DFT results

We ran MS-B86bl on NbRu3 (I4/mmm) and found that its electronic density of states near the Fermi level (within about 0.4 eV) is 1.040 states/eV per atom.

When the (010) surface of MgHgS2 (Cm) (6.2 Å film) is calculated with r2SCAN, the surface electron affinity is 3.92 eV.

We ran r²SCAN+rVV10 with HSE06 band edges on a Se(Mo) center in 2H-MoSe2 (growth conditions giving the lowest defect formation energy) (remark: further charges may be stable) and found that its energy of defect formation with the Fermi level at the gap centre is 2.98 eV.

We ran r2SCAN on Be3Ga8GeSi2B2As16 (P-4) and found that its D_calc is 4.99 g/cm3 and its E_coh is 3.60 eV per atom.

We ran r2SCAN on RhAsO4 (Cmmm) and found that its L* is 57, its a* coordinate in CIELAB color space is -4, its b* value is 1 and its metric chroma C*_ab is 4.

We ran vdW-DF2 on a (100) slab of Sc2Ti2Ge2N (I4/mmm) (film thickness 10.0 Å) (remark: doubtful: it includes the strain energy of another functional's geometry) and found that its γ_surf is 1.33 J m-2.

We ran r2SCAN on LiMnPtSn (F-43m) and found that its enthalpy of formation is -0.62 eV per atom.

When La2Pd3AuP4 (P-4m2) is calculated with r2SCAN, the bulk modulus is 125 GPa.

When monolayer MoSi2N4 on IrTe2 is calculated with r²SCAN+rVV10, the rigid work of separation is 0.286 J m-2, the interfacial separation d_int is 3.52 angstrom, the work function Φ of the contact is 5.11 eV and the vacuum level with the sheet relative to that without it is -0.257 eV.

When Rb2ZrClI3Br2 (Cm) is calculated with HSE06, the D_calc is 3.772 g/cm3, the ⟨d_NN⟩ is 2.858 angstrom, the lattice parameter along the a axis is 10.92 angstrom, the lattice parameter b is 11.76 angstrom, the lattice constant c is 7.797 angstrom and the lattice parameter β (conventional cell) is 132.5 deg.

When a Te(Cd) center in Cd4Te3S (Pmn21) (2a (0, 0.83, 0.46), allowed μ_i giving the lowest defect ΔH_f) is calculated with r²SCAN+rVV10 with HSE06 band edges, the energy of defect formation with the Fermi level at the gap centre is 1.45 eV.

We ran r²SCAN+rVV10 on C12H12CoN2O6V2 (P-1) and found that its bulk modulus is 21 GPa.

We ran LDA on SrZn2Ge2 (P-3m1) and found that its average volume per atom is 21.4 Å^3/atom.

We ran r2SCAN on the (110) surface of BaMoO4 (I41/amd) (ending in 2 O over BaMo) and found that its outward relaxation of surface O atoms relative to the slab center is -0.03 angstrom.

When MnNiCu2 (P4/mmm) is calculated with r2SCAN, the unscreened intraband plasma energy is 5.80 eV, the lowest principal unscreened plasma frequency is 5.73 eV, the lowest plasmon energy ħω_pl is 11.31 eV, the plasmonic quality factor −ε_1/ε_2 at 633 nm is 0.34, the solar absorptivity of the opaque material is 35 % and the VLT (10 nm film) is 21 %.

We ran Boltzmann equation in PET-MAD, on a structure that the potential relaxed and DFT didn't on ZnGa2SnN4 (I-42m) (temperature: 300, grain: 20) and found that its average phonon thermal conductivity at 300 K from Boltzmann transport with an ML potential is 71.74 W/mK, its largest principal value of the lattice thermal conductivity tensor at 300 K (machine learning interatomic potential, phonon BTE) is 73.60 W/mK, its lattice contribution to the thermal conductivity at 300 K, minimized over direction (Boltzmann equation, ML interatomic potential) is 68.02 W/mK, its max-to-min anisotropy ratio of the phonon thermal conductivity at 300 K from BTE calculations with a machine-learned force field is 1.08, its isotropic average of κ_l at 300 K in the absence of isotopic disorder (MLFF-based Boltzmann transport calculation) is 83.36 W/mK and its avg. phonon linewidth/frequency (300 K, BTE, ML potential) is 0.31 %.